Task: estimate the r2SCAN + SOC result for holes in AgHgAsS3 (space group Cc).
Answer: S (900 K, doping 1e+18 cm⁻³) 765 μV/K, S (900 K, doping 1e+19 cm⁻³) 569 μV/K, S (900 K, doping 1e+20 cm⁻³) 372 μV/K and S (900 K, doping 1e+21 cm⁻³) 182 μV/K

Task: estimate the r2SCAN meta-GGA result for BaAl4O7 (space group Pnma).
Answer: b-axis electron effective mass 0.41 m0, me* along a 0.43 m0 and electron effective mass along the c axis 0.45 m0